First-principles data

Q: What does GGA-PBE give for nickel monosilicide (Pmmn, no. 59)?
A: The longest center-to-vertex distance in the Ni coordination polyhedron is 2.682 Å.